* YHfF7 [Ama2]: r2SCAN conventional cell volume 511.9 Å³, number of formula units Z 4
* ordered Ba0.5Sr0.5InAlTe4 [P422]: r2SCAN conventional cell volume (14 atoms) 518.0 Å³